According to r²SCAN+U, Sr3Mn2ScO9 [P-3m1] has an absolute value of the nuclear quadrupole coupling constant of scandium of 2.07 MHz and a highest ν_NQR(Sc) of 0.443 MHz.
According to r²SCAN, CaScTaIr2 [I-4m2] has an absolute value of the nuclear quadrupole coupling constant of scandium of 20.7 MHz, a highest ν_NQR(Sc) of 4.44 MHz, an electric field gradient V_zz at Ta of 13.8 ×10²¹ V/m², an EFG asymmetry parameter η at the Ta site of 0.00, an absolute value of the nuclear quadrupole coupling constant of tantalum of 1055 MHz and a highest ν_NQR(Ta) of 226 MHz.
According to r²SCAN, TiTaCu2Si4 [P4mm] has an absolute value of the nuclear quadrupole coupling constant of tantalum of 483 MHz, a highest ν_NQR(Ta) of 104 MHz, an electric field gradient V_zz at Cu of 1.53 ×10²¹ V/m², an EFG asymmetry parameter η at the Cu site of 0.21, an absolute value of the nuclear quadrupole coupling constant of copper of 8.12 MHz and a highest ν_NQR(Cu) of 4.09 MHz.
According to r²SCAN, La2Rh3CuGe4 [P-4m2] has an absolute value of the nuclear quadrupole coupling constant of copper of 11.2 MHz and a highest ν_NQR(Cu) of 5.61 MHz.
According to r²SCAN, CoPtGeAs [P3m1] has an absolute value of the nuclear quadrupole coupling constant of germanium of 22.6 MHz, a highest ν_NQR(Ge) of 3.76 MHz, an electric field gradient V_zz at As of 7.03 ×10²¹ V/m², an EFG asymmetry parameter η at the As site of 0.03, an absolute value of the nuclear quadrupole coupling constant of arsenic of 52.9 MHz and a highest ν_NQR(As) of 26.5 MHz.
At the r²SCAN+U level, K2BaUI8 [P2/m] shows an absolute value of the nuclear quadrupole coupling constant of barium of 71.4 MHz and a highest ν_NQR(Ba) of 37.7 MHz.
At the r²SCAN level, Zn4B6O13 [I-43m] shows an absolute value of the nuclear quadrupole coupling constant of boron of 0.146 MHz and a highest ν_NQR(B) of 0.073 MHz.
According to r²SCAN, Ce2HfNbN5 [Cmc21] has an absolute value of the nuclear quadrupole coupling constant of niobium of 44.6 MHz and a highest ν_NQR(Nb) of 7.30 MHz.
At the r²SCAN level, BiTh2N2 [I4/mmm] shows an absolute value of the nuclear quadrupole coupling constant of thorium of 1766 MHz, a highest ν_NQR(Th) of 530 MHz, an electric field gradient V_zz at N of 0.51 ×10²¹ V/m², an EFG asymmetry parameter η at the N site of 0.00, an absolute value of the nuclear quadrupole coupling constant of nitrogen of 0.253 MHz and a highest ν_NQR(N) of 0.190 MHz.
According to r²SCAN, AgPbSbS3 [P21/c] has an absolute value of the nuclear quadrupole coupling constant of antimony of 337 MHz and a highest ν_NQR(Sb) of 99.3 MHz.
At the r²SCAN level, BaMgSbF7 [P21/c] shows an absolute value of the nuclear quadrupole coupling constant of magnesium of 5.56 MHz, a highest ν_NQR(Mg) of 1.63 MHz, an electric field gradient V_zz at Sb of -19.8 ×10²¹ V/m², an EFG asymmetry parameter η at the Sb site of 0.11, an absolute value of the nuclear quadrupole coupling constant of antimony of 259 MHz and a highest ν_NQR(Sb) of 77.6 MHz.
At the r²SCAN+U+rVV10 level, Cs3KMn2Br9 [P-3m1] shows an absolute value of the nuclear quadrupole coupling constant of manganese of 5.41 MHz and a highest ν_NQR(Mn) of 1.62 MHz.
At the r²SCAN level, LaHfRh2 [P4/mmm] shows an absolute value of the nuclear quadrupole coupling constant of hafnium of 437 MHz, a highest ν_NQR(Hf) of 93.7 MHz, an electric field gradient V_zz at Rh of -0.39 ×10²¹ V/m² and an EFG asymmetry parameter η at the Rh site of 0.00.
At the r²SCAN level, Zr4RuCu [Cmmm] shows an absolute value of the nuclear quadrupole coupling constant of copper of 14.2 MHz and a highest ν_NQR(Cu) of 7.10 MHz.
According to r²SCAN+rVV10, LaSbTe [P4/nmm] has an absolute value of the nuclear quadrupole coupling constant of antimony of 617 MHz and a highest ν_NQR(Sb) of 185 MHz.
According to r²SCAN+U, BiCrGeO5 [P-1] has an absolute value of the nuclear quadrupole coupling constant of germanium of 22.6 MHz and a highest ν_NQR(Ge) of 3.73 MHz.